DFT results

[GGA-PBEsol] Zr3TiO8 (I-42m): unit cell volume (24 atoms) = 262.2 Å³
[r²SCAN] Zr3Mn2Au (P4/mmm): unit cell volume = 104.3 Å³, number of atoms in the cell = 6, volume per atom = 17.39 Å³